DFT results

We ran r2SCAN meta-GGA on Ba₂HIO₆ (Cm, no. 8) and found that its cell volume (20 atoms) is 295.4 Å³.
When Pt₂Li₅ (Ibam, no. 72) is calculated with r2SCAN+rVV10, the cell volume is 404.9 Å³, the number of formula units Z is 4 and the volume per atom is 14.46 Å³.